Computed values

With DFT (r2SCAN), we obtain for half-Heusler LuNiSb (300 K) a median phonon MFP for thermal transport of 52 nm, a median heat-carrier speed of 2.4 km s⁻¹ and a thermal-conductivity-weighted median phonon lifetime of 20 ps.

Calculations on rhombohedral Cs$_{4}$LaCe$_{3}$Se$_{8}$ (R-3m) with r2SCAN+rVV10 yield a Cs 5p orbital occupancy per atom of 6.0, a VBM-referenced center of mass of the occupied Cs 5p partial DOS of -9.38 eV, a La 5d orbital occupancy per atom of 1.7, a La 4f orbital occupancy per atom of 0.2, a VBM-referenced center of mass of the occupied La 4f partial DOS of -2.04 eV and a Ce 5d orbital occupancy per atom of 1.7.

Calculations on orthorhombic LaYCo (Immm) with PET-OMat-S (machine-learned potential) (remark: without LO-TO splitting) yield an ω$_{max}$(Γ) of 174 1/cm.

With hybrid DFT (HSE06), we obtain for the Zn-H pair (Zn$_{\mathrm{Sn}}$–H$_{\mathrm{i}}$) in tetragonal rutile SnO$_{2}$ (remark: shallow levels aren't counted) a lowest charge at which the defect is stable of -1 e.

Calculations on monoclinic PtAuF$_{6}$ (C2/c) with DFT (r2SCAN) yield a spin splitting between the valence band edges of 0.22 eV and an opposite-spin conduction band edge above the CBM of 1.78 eV.

With DFT (r2SCAN), we obtain for Sc2SbTe (P63/mmc) a B$_{0}$ of 69 GPa.

Calculations on orthorhombic CS$_{2}$ (Cmce) (2 GPa) with r2SCAN-L (remark: doubtful) yield a reciprocal of the direction-averaged inverse hole effective mass of 1.040 m0.

With DFT (r2SCAN), we obtain for hexagonal Ti$_{2}$PtNiAl$_{2}$ (P-6m2) a formation energy per atom of -0.73 eV/atom.

Calculations on trigonal Sc$_{2}$MgHf$_{2}$ (P-3m1) with DFT (r2SCAN) yield a width of the hyperbolic region of 0.00 eV and an average imaginary part of the interband relative permittivity (800–2500 nm) of 44.

Calculations on the (10-1) surface of Sr2ZnAsN (P21/m) (ending in As over Sr, from the bulk band edges) with DFT (r2SCAN) yield an E$_{vac}$ − E$_{VBM}$ of 3.38 eV.

With r2SCAN+rVV10, we obtain for In4Se3 (Pnnm) (at 300 K) a median phonon MFP for thermal transport of 26 nm, a median heat-carrier speed of 1.4 km s⁻¹ and a thermal-conductivity-weighted median phonon lifetime of 17 ps.

Calculations on trechmannite (AgAsS$_{2}$) with r2SCAN+rVV10 yield a total magnetic moment per atom of 0.00 μ_B/atom.